Computed values

| Crystal | Space group | Theory | Result |
|---|---|---|---|
| Ca2Ir2Sn2B | C2/m | r2SCAN meta-GGA | mean Bader basin volume (Ca) 14.4 Å³; mean Bader basin volume (Ir) 28.0 Å³; mean Bader basin volume (Sn) 27.1 Å³; mean Bader basin volume (B) 10.9 Å³ |
| TiNi6Al5 | Immm | r2SCAN meta-GGA | mean Bader basin volume (Ti) 9.0 Å³; mean Bader basin volume (Ni) 17.4 Å³; mean Bader basin volume (Al) 6.2 Å³ |
| AlPdY2 | P4/mmm | r2SCAN meta-GGA | mean Bader basin volume (Y) 16.6 Å³; mean Bader basin volume (Pd) 28.1 Å³; mean Bader basin volume (Al) 28.8 Å³ |
| ClCuO2Sr2 | R-3m | r2SCAN meta-GGA | mean Bader basin volume (Sr) 18.5 Å³; mean Bader basin volume (Cu) 23.7 Å³; mean Bader basin volume (O) 17.4 Å³; mean Bader basin volume (Cl) 32.0 Å³ |
| Fe8MgTa3 | P3m1 | r2SCAN meta-GGA | mean Bader basin volume (Mg) 5.2 Å³; mean Bader basin volume (Ta) 15.9 Å³; mean Bader basin volume (Fe) 13.5 Å³ |
| PdRhTiZn | F-43m | r2SCAN meta-GGA | mean Bader basin volume (Ti) 9.3 Å³; mean Bader basin volume (Rh) 18.5 Å³; mean Bader basin volume (Pd) 17.6 Å³; mean Bader basin volume (Zn) 11.6 Å³ |
| F5TlU | P21/c | r2SCAN+U | mean Bader basin volume (Tl) 29.4 Å³; mean Bader basin volume (U) 15.3 Å³; mean Bader basin volume (F) 14.0 Å³ |
| GaRhSc | P-62m | r2SCAN meta-GGA | mean Bader basin volume (Sc) 10.8 Å³; mean Bader basin volume (Rh) 22.9 Å³; mean Bader basin volume (Ga) 16.6 Å³ |
| C6H18FeHgN4S5Sb2 | P-1 | r2SCAN+rVV10 | mean Bader basin volume (S) 30.3 Å³ |
| Ag3Ca2Zn | Cm | r2SCAN meta-GGA | mean Bader basin volume (Ca) 15.0 Å³; mean Bader basin volume (Ag) 27.6 Å³; mean Bader basin volume (Zn) 21.8 Å³ |
| PbSb2Te4 | R-3m | r2SCAN+rVV10 | mean Bader basin volume (Pb) 27.3 Å³; mean Bader basin volume (Sb) 26.0 Å³; mean Bader basin volume (Te) 38.3 Å³ |
| NiPdSb2Sc2 | Pm | r2SCAN meta-GGA | mean Bader basin volume (Sc) 11.5 Å³; mean Bader basin volume (Ni) 17.1 Å³; mean Bader basin volume (Pd) 22.3 Å³; mean Bader basin volume (Sb) 28.9 Å³ |
| Ir2La6NiPt | R3 | r2SCAN meta-GGA | mean Bader basin volume (La) 28.4 Å³; mean Bader basin volume (Ni) 27.0 Å³; mean Bader basin volume (Ir) 34.3 Å³; mean Bader basin volume (Pt) 33.7 Å³ |
| Ga2LaPd | R-3m | r2SCAN meta-GGA | mean Bader basin volume (La) 24.0 Å³; mean Bader basin volume (Pd) 22.7 Å³; mean Bader basin volume (Ga) 19.5 Å³ |
| Au6HfZn | C2/m | r2SCAN meta-GGA | mean Bader basin volume (Hf) 12.6 Å³; mean Bader basin volume (Au) 19.0 Å³; mean Bader basin volume (Zn) 11.9 Å³ |
| MnPd5Zn6 | Immm | r2SCAN meta-GGA | mean Bader basin volume (Mn) 12.1 Å³; mean Bader basin volume (Pd) 17.1 Å³; mean Bader basin volume (Zn) 11.8 Å³ |
| BaAgIn2 | Cmcm | r2SCAN meta-GGA | mean Bader basin volume (Ba) 30.2 Å³; mean Bader basin volume (Ag) 25.0 Å³; mean Bader basin volume (In) 31.1 Å³ |
| In9Mg2Sr | P4/mmm | r2SCAN meta-GGA | mean Bader basin volume (Sr) 19.2 Å³; mean Bader basin volume (Mg) 8.3 Å³; mean Bader basin volume (In) 30.1 Å³ |
| Ca2La4O2Sb3 | I4/mmm | r2SCAN+rVV10 | mean Bader basin volume (Ca) 15.8 Å³; mean Bader basin volume (La) 23.3 Å³; mean Bader basin volume (Sb) 49.8 Å³; mean Bader basin volume (O) 14.7 Å³ |
| AlAuNi2 | P4/mmm | r2SCAN meta-GGA | mean Bader basin volume (Ni) 12.5 Å³; mean Bader basin volume (Au) 19.9 Å³; mean Bader basin volume (Al) 6.0 Å³ |
| CaLa2N4Th | I4/mmm | r2SCAN meta-GGA | mean Bader basin volume (Ca) 13.2 Å³; mean Bader basin volume (La) 19.7 Å³; mean Bader basin volume (Th) 19.5 Å³; mean Bader basin volume (N) 17.5 Å³ |
| CuLa3Pt | C2/m | r2SCAN meta-GGA | mean Bader basin volume (La) 28.7 Å³; mean Bader basin volume (Pt) 32.4 Å³; mean Bader basin volume (Cu) 24.6 Å³ |
| C16H13ClO2S | P-1 | r2SCAN+rVV10 | mean Bader basin volume (C) 10.2 Å³; mean Bader basin volume (H) 6.2 Å³; mean Bader basin volume (O) 16.1 Å³; mean Bader basin volume (S) 16.1 Å³; mean Bader basin volume (Cl) 28.4 Å³ |
| AsNi5Sb | P4/mmm | r2SCAN meta-GGA | mean Bader basin volume (Ni) 11.6 Å³; mean Bader basin volume (Sb) 16.8 Å³; mean Bader basin volume (As) 15.0 Å³ |